r²SCAN with independent particles and G0W0's gap, at long wavelengths gives Fe2TiSi [Fm-3m] (gap: G0W0, wavelength: 589, thickness: 500) a long-wavelength refractive index (IPA) of 4.97 and a long-wavelength birefringence in the independent-particle approximation of 0.000.